| Formula | Symmetry | System | Method | Remark | Result |
|---|---|---|---|---|---|
| Nb1 Zr2 | No. 63 | - | PBEsol | - | density of states N(E) averaged over approximately E_F ± 0.4 eV 1.446 states/eV per atom; ħω_p (directional average) 4.790 eV; ρ_0λ averaged over transport directions 8.070 10⁻¹⁶ Ω m² |
| Cs1 Np1 O8 P2 | No. 147 | - | r2SCAN | - | hole effective density of states (Nv) at 300 K 7.8e+20 cm⁻³; E(VB) − E(VB−1) in the spin channel of the valence-band maximum 0.27 eV; depth of the opposite-spin valence-band top below the VBM 0.78 eV |
| In3AlAs4 | P-43m | C on As's site | HSE06 | - | (-/0) thermodynamic transition level above the valence band edge 0.04 eV; (-/0) thermodynamic transition level below the conduction band edge 0.99 eV |
| Ni7 Ti2 | No. 12 | - | BLYP | - | density of states N(E) averaged over approximately E_F ± 0.2 eV 0.972 states/eV per atom |
| Ta0.5Nb1.5Se3 | P21/m | random alloy | r2SCAN | - | volume 21 A^3/atom |
| Ba2 Ge3 Pt4 Sn1 | No. 115 | - | r2SCAN | - | density of states at the Fermi level with spin-orbit coupling 0.47 per eV per atom |
| Ba2 Cl2 F1 H1 | No. 115 | lattice parameters set to Sr2HFCl2 values | optPBE-vdW | without LO-TO splitting | top zone-centre optical mode 945 cm⁻¹ |
| As3 Ga5 N2 | No. 160 | at a pressure of 12 GPa | HSE06 | - | calculated band gap E_g 0.0 eV |